Calculations on Co4Al in I4/m with r²SCAN yield a saturation magnetisation μ_0M_s of 1.34 T and a spin polarization ratio at the Fermi level of -51 %.

Calculations on a hole trapped by its own lattice distortion in monoclinic SrGaTaO₅ in C2/c with r²SCAN yield an energy gain upon self-trapping of 0.84 eV, a trap level above the valence band edge of 2.33 eV and a distortion energy E_dist of 1.49 eV.

With HSEsol, we obtain for triclinic Cs₁₂TiSn₃Te₁₂ in P1 a calculated E_gap of 1.97 eV.

Calculations on triclinic TlCu₂PdCl₈ in P1̄ with r²SCAN+rVV10 yield a distance to the convex hull of 96 meV atom⁻¹, an E_coh of 2.89 eV atom⁻¹, a theoretical density of 4.20 g/cm³ and a SOC-corrected formation energy of -0.756 eV atom⁻¹.

With HSE12s, we obtain for MgBeMn2Te4 in R3m (remark: not the ground state) a calculated E_gap of 2.00 eV.

With r²SCAN, we obtain for Ca3Ta3MoN8 in R-3m a Mo spin moment magnitude (with SOC) of 0.93 μ_B.

Calculations on hexagonal La₂ScFeO₆ in P6̄m2 with HSE06 yield a ΔH_f of -2.82 eV atom⁻¹.

Calculations on K2NaNbO4 in I-4 with r²SCAN yield a distance to the convex hull of 33 meV atom⁻¹, an E_coh of 4.95 eV atom⁻¹ and a theoretical density of 2.99 g/cm³.

Calculations on tetragonal Rb₄HfSe₄ in I4̄2m (+2.25% biaxial strain in the (001) plane, other dimensions held) with r²SCAN yield an energy relative to the unstrained structure of 3.778 meV atom⁻¹ and a mean in-plane stress σ_∥ (positive = tensile) of 0.541 GPa.

Calculations on orthorhombic Gd₃InO₆ in Cmc2₁ with r²SCAN yield a bulk modulus of 135 GPa.

Calculations on CaCo2Ga in P63/mmc with r²SCAN yield a Co 3d orbital occupancy per atom of 7.9, an occupied Co 3d band centre relative to E_F of -2.36 eV, a Ga 4s orbital occupancy per atom of 1.4, an occupied Ga 4s band centre relative to E_F of -7.08 eV, a Ga 4p orbital occupancy per atom of 3.0 and an occupied Ga 4p band centre relative to E_F of -2.83 eV.

Calculations on monoclinic C₈H₆CdClN₃O₃S in P2₁ with r²SCAN (remark: signs depend on the cell's orientation) yield a second-order nonlinear coefficient d22 of 0.56 pm/V, a second-order nonlinear coefficient d23 of 0.21 pm/V, a second-order nonlinear coefficient d14 of 0.13 pm/V and a second-order nonlinear coefficient d16 of 0.08 pm/V.

Calculations on Nb4Mo3Re in Pmmm with r²SCAN yield a colour parameter L* of 78, a redness (a*) of 2, a CIELAB b* (+ yellow, − blue) of -1 and a chroma (C*_ab) of 2.

Calculations on Ba2Au2P in C2/m with r²SCAN+rVV10 yield a R(450 nm) of 39 %, a R(550 nm) of 37 %, a R(633 nm) of 40 % and a R(650 nm) of 40 %.

With PBEsol, we obtain for cubic perovskite strontium nickelate (remark: doubtful) a largest on-site spin moment of 0.657 μ_B.

With r²SCAN, we obtain for Zr_{Hf} (10-fold site) in tetragonal Hf₄Ni₃P₈ in P4̄m2 (12.5% Zr) a near-Fermi-level density of states (DOS, window half-width ≈ 0.4 eV) of 0.394 states/eV per atom.